DFT results

| formula | space group | method | cell volume (Z = 1) [Å³] | volume per atom [Å³] |
|---|---|---|---|---|
| intermetallic Ta3Mo13 | Pm-3m | r²SCAN+D3(BJ)-ATM | 254.0 | 15.88 |